First-principles data

| compound | symmetry | system | functional | remark | result |
|---|---|---|---|---|---|
| InCrSeF₂ | P4/mmm, #123 | - | r2SCAN | - | magnetic moment on the chromium atom 2.98 μ_B |
| BaScBS₄ | P2₁/m, #11 | - | r2SCAN | elastically unstable | C44 27.5 GPa; C55 26.8 GPa; C66 -20.9 GPa; C15 -22.4 GPa; C25 0.6 GPa; C35 0.7 GPa |
| neodymium oxysulfide (Nd₂O₂S) | P3̄m1, #164 | mobile holes (h⁺) | HSE06 | - | S at carrier concentration 1e+18 cm⁻³ and T = 600 K 695 uV/K; S at carrier concentration 1e+19 cm⁻³ and T = 600 K 496 uV/K; S at carrier concentration 1e+20 cm⁻³ and T = 600 K 300 uV/K; S at carrier concentration 1e+21 cm⁻³ and T = 600 K 115 uV/K |
| Bi₄O₄ICl₃ | P4mm, #99 | - | r2SCAN+rVV10 | - | average QTAIM atomic volume of Bi 18.4 Å3; average QTAIM atomic volume of O 11.9 Å3; average QTAIM atomic volume of I 39.3 Å3; average QTAIM atomic volume of Cl 26.6 Å3 |
| Ti2CoPt | P4/mmm | - | r2SCAN | - | zz component of the Ti electric-field-gradient tensor in its principal axis system -0.18 ×10²¹ V/m²; EFG asymmetry parameter η at the Ti site 0.00; Ti quadrupolar coupling magnitude 1.06 MHz; highest ν_NQR(Ti) 0.227 MHz |
| copper zinc silicon sulfide (Cu₂ZnSiS₄) | Pc, #7 | - | r2SCAN | - | highest polar longitudinal optical phonon frequency 530 cm-1 |
| BiAuSeS | R3m, #160 | - | r2SCAN + SOC | The undoped crystal's own electrons and holes change the coefficient by 10 μV/K or more up to 10¹⁹ per cm³ at 600 K and up to 10²⁰ at 900 K, and the second set's often at heavier doping and lower temperature too. Those values, of which some even have their sign reversed, hang on the gap, and on giving electrons and holes the same relaxation time. r2SCAN usually makes a gap too narrow. HSE06 gives these bands a gap of 0.71 eV | undoped electrical conductivity over relaxation time at room temperature 0.0020 ×10¹⁸ per Ω m s; undoped electrical conductivity over relaxation time at 600 K 0.24 ×10¹⁸ per Ω m s; undoped electrical conductivity over relaxation time at 900 K 1.4 ×10¹⁸ per Ω m s |
| In2TiO5 | Pnma | Ti vacancy | HSE06 | - | trap depth Ec − Et (4+/3+) 3.26 eV; trap level Et − Ev (+/−) 1.93 eV; trap depth Ec − Et (+/−) 1.76 eV |
| holmium tungsten oxide (Ho₃WO₇) | C222₁, #20 | - | r2SCAN+U | - | modulus of rigidity (G) 60 GPa; Young's modulus of elasticity 159 GPa |
| Sr2ZnGe2OS6 | P-421m | - | r2SCAN | - | valence-band hole effective mass within the ab plane 1.9 m_e; hole effective mass along the c axis 4.5 m_e |
| film of CoSn₂(110) on BaSi₂O₅(100) | - | - | r2SCAN+rVV10 | - | shortest film–substrate distance 2.34 Å; interface dipole (ID) 2.60 eV |
| 1L-SnS/1L-Sb₂Te₃ | - | - | r2SCAN+rVV10 with HSE06 band edges | - | conduction band step from the bottom layer to the top layer 1.41 eV |
| rubidium potassium hydride (Rb₃KH₄) | Cmmm, #65 | - | r2SCAN | doubtful | direction-averaged hole mass mh (harmonic mean) 1.038 m_e |
| BiAsTe₂S | R3m, #160 | - | HSE06 | - | computed VBM–CBM gap 0.57 eV |
| Cr-Ir compound CrIr | Pnma, #62 | - | r2SCAN | - | Cr 3d partial density of states at the Fermi level per eV per Cr atom 0.90; Ir 5d partial density of states at the Fermi level per eV per Ir atom 0.60 |
| calcium platinum germanide (Ca₃Pt₈Ge) | R3m, #160 | - | r2SCAN | - | small-sphere absorption in water over the 400–700 nm range 15 μm²/μm³; small-sphere absorption in water over the 700–1350 nm range 5.8 μm²/μm³ |